Calculated properties

Formula & Symmetry & Method & Result \\
\hline
rhombohedral Pd$_4$Ag & R-3m, No. 166 & HSE06 & unit cell volume (hexagonal axes, 15 atoms) 230.7 Å³ \\
Na2Zn2AsP & P-4m2 & r2SCAN & conventional cell volume 116.7 Å³; number of formula units Z 1 \\
tetragonal SrScPt$_2$ & P4/mmm, No. 123 & r2SCAN & unit-cell volume 83.52 Å³; number of formula units Z 1; volume per atom 20.88 Å³ \\
Sr3PbSe4 & P4/mmm & r2SCAN+rVV10 & conventional cell volume (8 atoms) 240.5 Å³; volume per atom 30.06 Å³ \\
triclinic Cd$_2$SiGeP$_3$Bi & P1, No. 1 & PBEsol & volume of the unit cell (Z = 1) 191.8 Å³; volume per atom 23.98 Å³ \\
orthorhombic CuGeNO & Pmc2$_1$, No. 26 & r2SCAN & volume of the unit cell 105.8 Å³; number of formula units Z 2 \\
BaScHf2N4 & P4/nmm & r2SCAN & unit-cell volume 240.6 Å³; number of formula units Z 2; volume per atom 15.04 Å³ \\
half-Heusler ZrCoSb & - & PBEsol & cell volume (Z = 4) 218.4 Å³ \\
hexagonal Sn$_2$CSi & P-6m2, No. 187 & SevenNet-l3i5 (machine-learned potential) & unit cell volume (Z = 2) 171.9 Å³ \\
trigonal Lu$_3$Zr$_2$N$_4$ & P-3m1, No. 164 & r2SCAN & conventional cell volume 128.7 Å³; number of formula units Z 1 \\
monoclinic InGa$_2$Al$_3$P$_6$ & Cm, No. 8 & PBEsol & unit cell volume 506.6 Å³; number of atoms in the cell 24 \\
monoclinic TaPtGe & P2$_1$/m, No. 11 & BEEF-vdW & volume of the conventional unit cell (Z = 2) 100.4 Å³ \\
Ba₂NdFe₃O₇ & No. 69 & PBE+U & cell volume V (Z = 8) 1527 Å³ \\
Rb2LiTlF6 & Fm-3m & HSE06 & unit cell volume 630.0 Å³; number of atoms in the cell 40 \\
tetragonal TiWTe$_8$ & P422, No. 89 & PET-OMat-S (machine-learned potential) & volume of the unit cell (10 atoms) 290.9 Å³; volume per atom 29.09 Å³ \\
CuZnSi2O6 & R3 & PBEsol & conventional cell volume (hexagonal axes, Z = 3) 268.9 Å³; volume per atom 8.963 Å³ \\
rhombohedral Ti$_3$TaC$_2$N$_2$ & R-3m, No. 166 & r2SCAN & conventional cell volume (hexagonal axes, 24 atoms) 242.9 Å³ \\
rhombohedral RbSnSb & R3m, No. 160 & LDA & cell volume V (hexagonal axes) 326.3 Å³; number of formula units Z 3; volume per atom 36.25 Å³ \\
rhombohedral GeSb$_2$Te & R3m, No. 160 & r2SCAN+D4 & cell volume V (hexagonal axes) 363.0 Å³; number of atoms in the cell 12 \\
tetragonal Ta$_2$Cd & I4/mmm, No. 139 & AM05 & cell volume (6 atoms) 110.7 Å³; volume per atom 18.45 Å³ \\
Ti4InN2S & P-6m2 & MS0 & volume of the conventional unit cell 106.2 Å³; number of atoms in the cell 8 \\
orthorhombic TaMo$_3$S$_8$ & Imm2, No. 44 & rev-vdW-DF2 & unit cell volume 435.3 Å³; number of atoms in the cell 24; volume per atom 18.14 Å³ \\
Heusler NbRu$_2$Al & - & r2SCAN & unit cell volume 235.1 Å³; number of atoms in the cell 16 \\
orthorhombic InGa$_2$As$_3$ & Pmm2, No. 25 & PET-MAD-S 1.6 (machine-learned potential) & conventional cell volume 295.6 Å³; number of atoms in the cell 12 \\